Within r²SCAN with HSE06 band edges, O vacancy in AgMnO4 (space group P21/c) (site 4e at 0.2 0.65 0.09) (remark: further charges may be stable) is found to have a number of unpaired electrons (q = +2) of 0.00, a number of unpaired electrons (q = +1) of 1 and a number of unpaired electrons (q = 0) of 0.00.
Within r²SCAN+rVV10 with HSE06 band edges, a Sn substitutional on In in AlInSb2 (space group I-42d, no. 122) (remark: further charges may be stable) is found to have a number of unpaired electrons (q = +1) of 0.00 and a number of unpaired electrons (q = 0) of 1.